According to HSE06 hybrid DFT, monoclinic Al3 Be2 Mn2 Rh5 Se16 (space group P2) has a theoretical least direct gap of 1.46 eV.
According to r2SCAN meta-GGA, rhombohedral Hg2 Se1 Te1 (space group R3m) has a lowest optical phonon at the zone centre (negative if imaginary) of 16.33 cm⁻¹.
At the r2SCAN+U level, tetragonal Cr1 Ir1 O6 Ti1 (space group P42nm) shows a nearest neighbours (Cr–O) of 1.94 Å, a nearest neighbours (Ir–O) of 1.94 Å and a nearest neighbours (Ti–O) of 1.94 Å.
At the r2SCAN+rVV10 level, monoclinic As2 Bi1 Te1 Y4 (space group P2/m) shows a shear modulus of 48.0 GPa, a Young's modulus of 118 GPa, a Poisson ratio of 0.23, a density of 6.45 g/cm³, a hydrostatic bulk modulus of 73.8 GPa and a universal anisotropy index of 0.82.